Calculated properties

CHGNet 0.3.0 (machine-learned potential) gives Cu4Hg2SiGeS8 (Pm) a conventional cell volume of 320.4 Å³ and a number of formula units Z of 1. DFT-r2SCAN gives LaF4 (P-6) a volume of the conventional unit cell of 140.7 Å³, a number of atoms in the cell of 10 and a volume per atom of 14.07 Å³. DFT-r2SCAN gives FeNi5Al2 (Pbam) a unit cell volume of 179.0 Å³ and a number of atoms in the cell of 16. EAM (force field) gives Co4Ag (Immm) a cell volume V of 125.2 Å³ and a number of atoms in the cell of 10. DFT (LDA) gives Ba2CaSe3 (P-3m1) a cell volume V of 185.0 Å³ and a number of atoms in the cell of 6. DFT-r2SCAN predicts that RuCu2Ag (F-43m) has a cell volume V (16 atoms) of 222.6 Å³ and a volume per atom of 13.91 Å³. DFT-PBEsol predicts that Ti5Nb4 (Fmmm) has a cell volume (36 atoms) of 608.0 Å³. SOGGA predicts that LaTaO4 (P2/c) has a unit cell volume (Z = 2) of 161.6 Å³ and a volume per atom of 13.47 Å³. DFT-PBE predicts that PbZrO3 (Amm2) has a unit cell volume (10 atoms) of 150.1 Å³. r2SCAN+rVV10 gives ZnGeTe (P3m1) a cell volume (3 atoms) of 66.50 Å³. r2SCAN+rVV10 gives LiBiSe2 (R-3m) a unit-cell volume (hexagonal axes) of 286.2 Å³ and a number of formula units Z of 3. DFT-r2SCAN gives half-Heusler TiCoSb a conventional cell volume (Z = 4) of 200.6 Å³. vdW-DF3-opt2 predicts that In3W4Se11 (P3) has a volume of the conventional unit cell of 837.4 Å³ and a number of atoms in the cell of 36. DFT-r2SCAN gives BaMnP2S8 (P-3) a cell volume V (12 atoms) of 259.6 Å³ and a volume per atom of 21.63 Å³. MACE-MPA-0 (machine-learned potential) predicts that CrWPt8Pd2 (Fmmm) has a volume of the conventional unit cell of 734.5 Å³, a number of atoms in the cell of 48 and a volume per atom of 15.30 Å³. r2SCAN+rVV10 gives Ba3SnN (P63/mmc) a unit cell volume (Z = 2) of 336.6 Å³. DFT-r2SCAN predicts that ZrRuFeSn (F-43m) has a unit cell volume (Z = 4) of 254.0 Å³ and a volume per atom of 15.88 Å³. DFT-r2SCAN predicts that Li4CoNi2CuSn4 (P21/m) has a unit cell volume (24 atoms) of 376.1 Å³. SevenNet-0 (machine-learned potential) predicts that HfGeO4 (P4/nbm) has a cell volume of 125.0 Å³ and a number of atoms in the cell of 12. r2SCAN+rVV10 gives FeAlSb (P3m1) a unit-cell volume of 389.5 Å³ and a number of atoms in the cell of 18. SevenNet-0+D3(BJ) (machine-learned potential) predicts that ordered InSbSe1.5Te1.5 (Cm) has a unit cell volume of 565.2 Å³ and a number of atoms in the cell of 20. rev-vdW-DF2 predicts that In2Sb2Te3 (R-3m) has a unit cell volume (hexagonal axes, 21 atoms) of 651.4 Å³. DFT-r2SCAN gives Pd6Ag5Bi (Cmmm) a unit cell volume of 399.1 Å³ and a number of formula units Z of 2. HSE06+D3(BJ) gives Sr4PdCuZn2 (P-6m2) a cell volume (8 atoms) of 252.5 Å³. DFT-r2SCAN predicts that BaYAg2 (P4/mmm) has a unit cell volume of 113.1 Å³, a number of atoms in the cell of 4 and a volume per atom of 28.26 Å³. DFT-r2SCAN predicts that Hf4ZrRu5 (P4/mmm) has a cell volume V of 169.4 Å³ and a number of formula units Z of 1. r2SCAN+rVV10 predicts that MgCo2B2 (I4/mmm) has a cell volume V of 95.72 Å³, a number of formula units Z of 2 and a volume per atom of 9.572 Å³. PET-OMAD-S (machine-learned potential) predicts that Sr2SeTe (P4/nmm) has a volume of the unit cell of 306.5 Å³, a number of formula units Z of 2 and a volume per atom of 38.31 Å³. WC predicts that Ta (Im-3m) has a unit cell volume of 35.50 Å³ and a number of atoms in the cell of 2. DFT-r2SCAN gives YOs2Si2 (I4/mmm) a conventional cell volume of 166.8 Å³, a number of formula units Z of 2 and a volume per atom of 16.68 Å³. MACE-MPA-0 (machine-learned potential) gives BaMgAu2Zn (I-4m2) a unit cell volume (10 atoms) of 245.8 Å³. DFT-r2SCAN gives In5As2Sb3 (I-4m2) a cell volume V of 648.8 Å³, a number of formula units Z of 2 and a volume per atom of 32.44 Å³.